Computed values

Formula  Space group  Case  Method  Remark  Result
MgPd2CuH  P4/mmm  -  r²SCAN  -  interband part of Im ε(ω) at a photon energy of 3 eV 7.8; interband part of Im ε(ω) at a photon energy of 5 eV 4.0
Bi₆S₅Se₂Te₄Zn₂  P3̄m1  -  HSE06  -  theoretical Eg^dir 0.53 eV; theoretical band gap including spin-orbit coupling 0.00 eV
GeI₆Pu  C2/m  -  r2SCAN+rVV10  -  magnetic moment 0.0 μ_B/atom
CoNi₂Pt  I4̄m2  -  PBEsol  -  electronic density of states near the Fermi level (within about 0.2 eV) 1.241 states/eV per atom; Fermi velocity averaged over the Fermi surface 2.694 10⁵ m/s; spin polarisation of the electronic states near the Fermi level -63.82 %; max. atomic spin moment ms 1.798 Bohr magnetons
Br₄GaInTl₂  P2/m  -  r2SCAN+rVV10  -  main component Vzz of the EFG tensor at In 0.62 ×10²¹ V/m²; ηQ(In) 0.89; unsigned quadrupole coupling constant (QCC) of In 11.6 MHz; highest ν_NQR(In) 1.80 MHz; main component Vzz of the EFG tensor at Ga 0.22 ×10²¹ V/m²; ηQ(Ga) 0.21
LaSi2TaO8  I-4m2  -  HSE06+BSE  doubtful  electron–hole binding energy of the lowest direct excitonic state 0.929 eV; RI at 589 nm (incl. excitons) 2.079
BaNiS2  Cmcm  -  r²SCAN  -  K/μ 1.96; longitudinal sound velocity 4.28 km s⁻¹; transverse acoustic velocity 2.35 km s⁻¹; average speed of sound 2.62 km s⁻¹; minimum phonon thermal conductivity 0.60 W/(m K)
B2 RuGa  Pm-3m  +1.5% biaxial strain in the (001) plane  HSE06  -  theoretical band-gap energy 0.0 eV
Al₂CaO₇Sb₂  R32  -  HSE06  -  mean atomic volume 15 Å3/atom
Sc5HfCu6  Cmmm  -  r²SCAN  -  L* (CIELAB colour) 69; a* coordinate in CIELAB color space 4; CIELAB b* 10; CIE 1976 a,b chroma 11
CmH2Br  R-3m  -  r2SCAN+rVV10  -  number of electrons in occupied 6d states per curium atom 2.0; number of electrons in occupied 5f states per curium atom 7.1; mean energy of filled Cm 5f states referenced to the top of the valence band -2.74 eV; number of electrons in occupied 1s states per H atom 1.1; DOS-weighted average of E − E_VBM over occupied H 1s states -3.47 eV; number of electrons in occupied 4p states per Br atom 5.2
Cl₆NaNiTl  P3̄1c  -  r2SCAN+U+rVV10  -  magnetic moment 0.2 μ_B/atom
HRhS₂  R3m  -  r2SCAN+rVV10 shifted to the HSE06 gap  -  refractive index in the long-wavelength limit 2.90; high-frequency dielectric constant ε∞ 8.41; RI at 589 nm 3.29; long-wavelength birefringence 0.189; birefringence at a wavelength of 589 nm 0.195; optical absorption edge at 1 μm⁻¹ (direct transitions only) 2.43 eV
AlB₂Hf₄Te  P6̄m2  -  HSE06  doubtful: it includes the strain energy of another functional's geometry  formation enthalpy -0.6 eV per atom
I-42d CdGeAs2(101) on I-42d CuInSe2(101), fit 2  -  -  r2SCAN+rVV10 with dielectric-dependent hybrid r2SCAN band edges  this method missed its lab check  valence band offset of CdGeAs₂ with respect to CuInSe₂ 0.61 eV; conduction band offset of CdGeAs₂ with respect to CuInSe₂ 0.29 eV
In2Po5  C2/m  -  r2SCAN+rVV10  -  theoretical band-gap energy 0.6 eV
Pnma Na2S5(110) on Ia-3 La2O3(110)  -  -  r2SCAN+rVV10  -  W_sep 0.445 J/m^2; shortest interatomic distance across the interface 2.28 angstrom; interfacial dipole energy 0.367 eV
CdF₈LiW  I4̄  -  HSE06  -  theoretical Eg^dir 3.47 eV
Rb4MgP2  R-3m  -  LDA  -  lowest zone-center optical phonon frequency (negative if imaginary) 36.55 cm^-1
Ga4TiO8  C2/m  -  GW (G0W0 from r2SCAN)  -  theoretical band-gap energy 4.8 eV
AgGaTe₂ (110) on AgInSe₂ (110)  -  -  r2SCAN+rVV10 with dielectric-dependent hybrid r2SCAN band edges  not checked against measurements  valence band offset of AgGaTe₂ with respect to AgInSe₂ 0.61 eV; conduction band offset of AgGaTe₂ with respect to AgInSe₂ 0.72 eV
CaSe (100) on a CuCrO₂ (11̄02) substrate  -  -  r2SCAN+rVV10  -  W_sep 0.637 J/m^2; shortest interatomic distance across the interface 2.60 angstrom; interfacial dipole energy -0.439 eV
SrGeO3  P-1  -  r²SCAN  -  C45 2.0 GPa; C46 -1.3 GPa; C56 10.3 GPa
Ga₅Mo₂  P4/mbm  -  r²SCAN  -  main component Vzz of the EFG tensor at Mo -6.31 ×10²¹ V/m²; ηQ(Mo) 0.37; unsigned quadrupole coupling constant (QCC) of Mo 3.36 MHz; highest ν_NQR(Mo) 0.981 MHz